compound	space group	system	method	result
keatite (silicon(IV) oxide)	#96	strained +2.4% in shear between [001] and [110]	PBEsol	strain energy 0.661 meV/atom; shear stress τ 0.619 GPa
TiV2W	#71	-2% isotropic strain within the (100) plane	MACE-MPA-0 (machine-learned potential)	strain energy 9.877 meV/atom; average in-plane stress (tensile positive) -5.362 GPa
Cu2CdSnS2Se2	#5	-0.75% isotropic strain within the (001) plane	r2SCAN+rVV10	strain energy 0.678 meV/atom; average in-plane stress (tensile positive) -0.642 GPa
ordered Cs1.5K0.5LiP	#6	strained +3.38% in shear between [001] and [010]	r2SCAN+D4	strain energy 1.040 meV/atom; shear stress τ 0.296 GPa
AlB4N3P2	#160	-3% (0001) biaxial strain, out-of-plane dimension fixed	r2SCAN	strain energy 31.60 meV/atom; average in-plane stress (tensile positive) -19.32 GPa
ordered Mg0.5Zn0.5Se0.5S0.5	#1	-1.2% isotropic strain within the (001) plane	PET-MAD-S 1.6 (machine-learned potential)	strain energy 1.937 meV/atom; average in-plane stress (tensile positive) -1.139 GPa
Ta8Co	#139	-1% isotropic strain within the (001) plane	SevenNet-l3i5 (machine-learned potential)	strain energy 2.038 meV/atom; average in-plane stress (tensile positive) -1.862 GPa
ordered Mg0.25Zn0.75S0.5Te0.5	#5	-0.8% axial strain in the [100] direction	PBEsol	strain energy 0.256 meV/atom; uniaxial tensile stress (negative in compression) -0.423 GPa
BaSr2ZrAl2O9	#164	-1% isotropic strain within the (0001) plane	PET-OMat-S (machine-learned potential)	strain energy 2.135 meV/atom; average in-plane stress (tensile positive) -2.721 GPa
ordered Fe3Al0.5Ga0.5Si2	#139	+3% axial strain in the [001] direction	PET-MAD-S 1.6 (machine-learned potential)	strain energy 8.895 meV/atom; uniaxial tensile stress (negative in compression) 8.509 GPa
ordered Mg0.75Hg0.25S	#215	-2.25% axial strain in the [001] direction	LDA	strain energy 0.984 meV/atom; uniaxial tensile stress (negative in compression) -0.560 GPa
Ag2CdSiSeTe3	#8	-3.6% (100) biaxial strain, out-of-plane dimension fixed	PBEsol	strain energy 23.91 meV/atom; average in-plane stress (tensile positive) -3.599 GPa